First-principles data

When Al2 Mg1 O6 Zr1 in P-3m1, No. 164 is calculated with B1WC, the calculated band gap is 3.17 eV.

When the (011) surface of O3 Po1 Sr1 in P2<sub>1</sub>2<sub>1</sub>2<sub>1</sub>, No. 19 is calculated with DFT-r2SCAN, the E<sub>surf</sub> is 0.63 J/m^2.

We ran r2SCAN+rVV10 on Si1 Te1 in Cmc2<sub>1</sub>, No. 36 (at 300 K) and found that its median mean free path of heat-carrying phonons is 26 nm, its median group velocity v<sub>g</sub> of the heat carriers is 2.1 km/s and its median heat-carrier lifetime is 15 ps.

We ran r2SCAN+rVV10 with HSE06 band edges on Hf-terminated orthorhombic perovskite-type SrHfO<sub>3</sub> (101) with a Cu (001) overlayer and found that its Schottky barrier to the conduction band is 2.45 eV.

When Al2 Ta2 Ti5 in C2/m, No. 12 is calculated with DFT-r2SCAN, the ΔE<sub>f</sub> is -0.17 eV/atom.

We ran r2SCAN and r2SCAN+rVV10 on Ba1 Cu1 P1 S4 in I-4, No. 82 and found that its largest linear electro-optic coefficient is 15.3 pm/V, its maximum n³r is 178 pm/V and its maximum electro-optic figure of merit n³r/ε (ε along the field) is 14.5 pm/V.

When In1 Mg2 Rh2 Sc5 in P4/mbm, No. 127 is calculated with DFT-r2SCAN, the V<sub>zz</sub>(In) is 7.78 ×10²¹ V/m², the indium electric field gradient (EFG) asymmetry parameter is 0.00, the absolute value of the nuclear quadrupole coupling constant of indium is 145 MHz and the position of the highest-frequency peak in the indium NQR spectrum is 24.2 MHz.

When Co1 Rh4 Sn1 Zn2 in P4/mmm, No. 123 is calculated with DFT-r2SCAN, the mean imaginary part of the interband dielectric function from 800 to 2500 nm is 31.

When In1 N6 Sc2 Y3 in C2/m, No. 12 is calculated with r2SCAN+D3(BJ), the ΔE<sub>f</sub> is -1.72 eV/atom.

When Cl7 Mo2 N1 in P-1, No. 2 is calculated with DFT-HSE06, the calculated band gap is 1.45 eV.

We ran DFT-r2SCAN on Sc3Pd2 in P4/mbm and found that its mean Bader atomic volume of scandium is 13.5 Å3 and its mean Bader atomic volume of palladium is 29.2 Å3.

When Ca1 Pb2 Sn1 Te4 in P4/mmm, No. 123 (+2.4% biaxial strain in the (001) plane) is calculated with DFT-r2SCAN, the lowest optical phonon frequency at Γ (imaginary shown as negative) is -64.21 1/cm.

When Cd2 La1 O2 Sb2 U1 in P4mm, No. 99 is calculated with DFT-r2SCAN, the absolute local spin moment on U including SOC is 2.16 Bohr magnetons and the net spin moment with SOC is 2.84 μB per formula unit.

We ran r2SCAN+rVV10 shifted to the HSE06 gap on Al1 P1 S4 in P-1, No. 2 and found that its long-wavelength index of refraction is 2.28, its electronic dielectric constant is 5.22, its refractive index n (λ = 589 nm) is 2.38, its zero-frequency electronic birefringence Δn(0) is 0.299, its double refraction for 589 nm light is 0.349 and its constringence is 19.

When Co2 La2 Ni1 in C2/m, No. 12 is calculated with DFT-r2SCAN, the average Bader charge of La is 1.12 e, the average Bader charge of Co is -0.70 e and the average Bader charge of Ni is -0.83 e.

When As4 Os5 S6 in P2<sub>1</sub>/c, No. 14 is calculated with DFT-r2SCAN, the calculated band gap is 0.45 eV.

When conduction electrons in Hg<sub>2</sub>(H<sub>4</sub>TeO<sub>6</sub>)(H<sub>6</sub>TeO<sub>6</sub>)·2H<sub>2</sub>O in P-1, No. 2 is calculated with r2SCAN with spin–orbit coupling, the S (900 K, doping 1e+18 cm⁻³) is -704 uV/K, the S (900 K, doping 1e+19 cm⁻³) is -505 uV/K, the S (900 K, doping 1e+20 cm⁻³) is -307 uV/K and the S (900 K, doping 1e+21 cm⁻³) is -111 uV/K.

When face-centered cubic V is calculated with PET-OMat-S (machine-learned potential), the total energy with respect to the body-centered cubic phase is 213.0 meV/atom.

We ran DFT-r2SCAN on Pu2RuAg in P4/mmm and found that its reflectivity (450 nm) is 53 %, its reflectivity (550 nm) is 58 %, its reflectivity (633 nm) is 58 % and its reflectivity (650 nm) is 58 %.

We ran DFT (LDA) on Al1 As1 Bi1 Te4 Tl1 in P2/m, No. 10 (remark: doubtful: the cell and its end members may not have kept one structure) and found that its E<sub>mix</sub> (ref. Tl<sub>2</sub>BiAsTe<sub>4</sub> and Al<sub>2</sub>BiAsTe<sub>4</sub>, both P2/m) is 56.35 meV/atom.

We ran DFT-r2SCAN on B1 Fe5 Pb2 in I4/mcm, No. 140 and found that its ΔE<sub>f</sub> is 0.36 eV/atom.

We ran r2SCAN+rVV10 on Mn1 S7 Sb4 in C2/m, No. 12 and found that its hole DOS mass m<sub>dh</sub> is 1.9 m0, its valence-band effective DOS at 300 K is 6.4e+19 cm^-3 and its VB1–VB2 splitting in the spin channel of the VBM is 0.04 eV.

When a WSSe/ZrSeS heterobilayer is calculated with r2SCAN+rVV10 with HSE06 band edges (remark: this method failed a lab check: barrier for holes), the valence band offset (ZrSeS relative to WSSe) is -0.985 eV.

When Ga2 In1 N3 in Cc, No. 9 is calculated with DFT-r2SCAN (remark: signs depend on the cell's orientation), the r33 (electronic contribution) is -0.20 pm/V, the r11 (electronic contribution) is -0.16 pm/V, the r62 (electronic contribution) is 0.28 pm/V, the r21 (electronic contribution) is 0.28 pm/V, the r13 (electronic contribution) is -0.17 pm/V and the r51 (electronic contribution) is -0.17 pm/V.

We ran r2SCAN with HSE06 band edges on indium-site gallium in In3 Ru1 in P4<sub>2</sub>/mnm, No. 136 (site 4c at 0 0.5 0, in the growth that favours it most) and found that its charge-state 0 formation energy (E<sub>F</sub> at the VB maximum) is 0.08 eV.

We ran r2SCAN with spin–orbit coupling on hole-type charge carriers in Bi2 S2 Te1 in R3m, No. 160 (remark: The undoped crystal's own electrons and holes change the coefficient by 10 μV/K or more up to 10¹⁸ per cm³ at 300 K, up to 10¹⁹ at 600 K and up to 10²⁰ at 900 K, and the second set's often at heavier doping and lower temperature too. Those values, of which some even have their sign reversed, hang on the gap, and on giving electrons and holes the same relaxation time. r2SCAN usually makes a gap too narrow. HSE06 gives these bands a gap of 0.31 eV) and found that its maximum power factor divided by relaxation time at 300 K is 9.7 ×10¹⁰ W/(m K² s), its maximum power factor divided by relaxation time at 600 K is 33 ×10¹⁰ W/(m K² s) and its maximum power factor divided by relaxation time at 900 K is 62 ×10¹⁰ W/(m K² s).

When Bi1 Br6 Sc1 in C2, No. 5 is calculated with DFT-HSE06, the calculated band gap is 4.15 eV.

When B2 Cr2 In1 in Cmmm, No. 65 (+4.5% uniaxial strain along [010], other dimensions held) is calculated with DFT-PBEsol, the lowest optical phonon frequency at Γ (imaginary shown as negative) is 91.91 1/cm.

When Co1 Cr2 Ni1 Ta2 in Amm2, No. 38 is calculated with DFT-r2SCAN, the free-carrier plasma frequency is 2.24 eV, the rms band velocity at the Fermi level is 1.66 ×10⁵ m/s, the bulk resistivity × electron mean free path is 18.0 ×10⁻¹⁶ Ω m², the minimum plasma frequency is 2.19 eV, the maximum plasma energy ħω_p is 2.34 eV and the ρλ product along the best axis is 15.9 ×10⁻¹⁶ Ω m².

When Bi3 Cs2 K2 Mg4 Sb1 in I4mm, No. 107 is calculated with DFT-HSE06, the cell volume per atom is 36.6 Å^3/atom.

When As2 Se2 Te1 in R-3m, No. 166 is calculated with DFT-HSE06, the calculated band gap is 0.59 eV. Measurements on As2 Se2 Te1 (amorphous) find an optical gap of 1.01 eV (optical absorption edge).

We ran r2SCAN+rVV10 on Cs2 Po2 Zn1 in Ibam, No. 72 and found that its energy above the convex hull is 0.0 meV/atom, its cohesive energy per atom is 2.53 eV/atom, its theoretical density is 5.57 g/cm3 and its formation energy per atom including spin-orbit coupling is -0.833 eV/atom.